First-principles data

compound  symmetry  method  net magnetic moment μ [μB per atom]
TiV2O4  C2/m  r2SCAN+rVV10  0.0
Li4Fe2Cr3Ti3O16  P1  r2SCAN+U  0.1